Simulation summary

* Ag2AlBO4 in I-4, evaluated at temperature T = 300 K: r²SCAN phonon frequency at 50% of cumulative κ_lat (grain size 100 nm) 88 cm⁻¹, phonon frequency at 90% of cumulative κ_lat (grain size 100 nm) 392 cm⁻¹
* SiO2 (100) [P41212] on a SnS (100) substrate: r²SCAN+rVV10 shortest nearest-neighbour distance across the interface 2.02 Å
* Cu2Br3 in Imm2: HSE06 calculated energy gap for one spin direction 3.92 eV
* Li10N3At in P-6m2: r²SCAN shifted to the HSE06 gap long-wavelength refractive index 2.22, high-frequency dielectric constant ε∞ 4.93, 589 nm refractive index 2.43, optical birefringence (λ → ∞) 0.001, 589 nm birefringence 0.043, direct-transition absorption onset at α = 1 × 10⁴ cm⁻¹ 2.64 eV
* Fe4CoSn4 in I4/m: MACE-MPA-0 (machine-learned potential) Hill shear modulus 16.43 GPa, polycrystalline Young's modulus (Hill) 44.94 GPa, c11 73.37 GPa, c12 53.70 GPa, c13 49.27 GPa, c33 62.03 GPa
* K2CePuO6 in Fm-3m: r²SCAN energy above the convex hull 54 meV/atom, cohesive energy 5.39 eV atom⁻¹, density ρ 5.85 g cm⁻³, formation energy per atom including spin-orbit coupling -2.846 eV atom⁻¹
* Ca2MnNi3Ge4 in P-4m2: r²SCAN+SOC MCA constant 0.059 MJ/m³, MCA energy 0.061 meV per magnetic atom
* Sc3Si2 in P4/mbm: r²SCAN enthalpy of formation -0.8 eV atom⁻¹
* ScSb3Te6 in R-3m, holes: r²SCAN+SOC (remark: The undoped crystal's own electrons and holes change the coefficient by 10 μV/K or more up to 10¹⁸ per cm³ at 600 K and up to 10¹⁹ at 900 K, and the second set's often at heavier doping and lower temperature too. Those values, of which some even have their sign reversed, hang on the gap, and on giving electrons and holes the same relaxation time. r2SCAN usually makes a gap too narrow. HSE06 gives these bands a gap of 0.87 eV) 900 K Seebeck coefficient when doped to 1e+18 carriers per cubic centimeter -8 uV/K, 900 K Seebeck coefficient when doped to 1e+19 carriers per cubic centimeter 286 uV/K, 900 K Seebeck coefficient when doped to 1e+20 carriers per cubic centimeter 308 uV/K, 900 K Seebeck coefficient when doped to 1e+21 carriers per cubic centimeter 126 uV/K
* amorphous C:H (26 at.% H, density 2.023 g/cm³): r²SCAN+rVV10 (remark: a learned potential made the glass; this method failed its lab check; its conductivities tend to be low) Allen–Feldman thermal conductivity κAF at T = 600 K 1.90 W/(m·K)
* bixbyite In2O3 in Ia-3, C on O's site next to W on In's site: HSE06 (remark: a level of C_O–W_In may be missing) metastable trap level Et − Ev (4+/3+) 1.13 eV, metastable trap depth Ec − Et (4+/3+) 1.47 eV, metastable trap level Et − Ev (3+/2+) 2.17 eV, metastable trap depth Ec − Et (3+/2+) 0.43 eV, metastable trap level Et − Ev (2+/+) 1.46 eV, metastable trap depth Ec − Et (2+/+) 1.15 eV
* Sr2GaBiAs in P21/m: HSE06 calculated bandgap 0.0 eV
* Ag4SnGeSe2Te4 in Cm: PET-MAD-S 1.6 (machine-learned potential) enthalpy of formation -0.2 eV atom⁻¹
* K2NbCl2Br4 in C2/m: PBEsol electronic density of states near the Fermi level (within about 0.4 eV) 0.745 states/eV per atom
* zirconium triiodide (ZrI3) in P63/mcm: r²SCAN+rVV10 C11 24.2 GPa, C12 6.1 GPa, C13 6.7 GPa, C33 67.2 GPa, C44 10.8 GPa
* C14H12BrNO4 in C2: r²SCAN+rVV10 average C Bader charge 0.25 e, average H Bader charge 0.24 e, average O Bader charge -1.26 e, average N Bader charge -1.21 e, average Br Bader charge -0.12 e